Simulation summary

- SnRbCsTeS2 (space group C2/m, monoclinic): r2SCAN+rVV10 electrons per atom (filled shells, Cs 5p) 6.0, band centre from the valence band top (filled shells, Cs 5p) -7.97 eV, electrons per atom (filled shells, Rb 4p) 6.0, band centre from the valence band top (filled shells, Rb 4p) -10.46 eV, electrons per atom (filled shells, Sn 5s) 1.2, band centre from the valence band top (filled shells, Sn 5s) -7.94 eV